First-principles data

Q: What does r2SCAN give for TiCo3 in Pm-3m, No. 221 (lattice fixed to that of ZrCo3) (remark: doubtful)?
A: The θD from elastic constants is 364.3 K.

Q: What does PBEsol give for Li2TlPBr6 in R-3, No. 148?
A: The θD from elastic constants is 160.0 K.